DFT results

Formula; Space group; System; Method; Remark; γel [mJ/(mol K²)]
Zr5Mo; #65; -; PBEsol+DMFT; -; 16.830
CoPt; P4/nmm; (101) surface, 10.0 Å film; PBEsol+DMFT; -; 55.62
Pt5NiAu4; #123; -; PBEsol+DMFT; -; 40.32
ScMo5; #12; -; PBEsol+DMFT; -; 10.302
RuCo4Ni5; P3m1; -; PBEsol+DMFT; -; 126.4
Y2PdRh; #123; -; PBEsol+DMFT; -; 7.204
BaFeRhP2; #119; -; PBEsol+DMFT; -; 5.575
CaRh3SiGe; #187; -; PBEsol+DMFT; -; 5.430
CoPdNi2N; #123; -; PBEsol+DMFT; not the ground state; 71.05
MoSi2-type Cr2Al; -; 6 GPa; PBEsol+DMFT; -; 9.525
IrCo6Ni5; #65; [001] axis strained uniaxially by +3%; PBEsol+DMFT; -; 259.8
TaCrIr6; #123; -; PBEsol+DMFT; -; 34.984
beta-CoAl; -; applied [001]–[110] shear of +1.5%; PBEsol+DMFT; -; 2.138
SrCo2GeP; #42; I4mm ordering; PBEsol+DMFT; -; 8.840
Cu2NiPd4; #12; -; PBEsol+DMFT; -; 25.844
TiNb2V; #216; -; PBEsol+DMFT; -; 28.384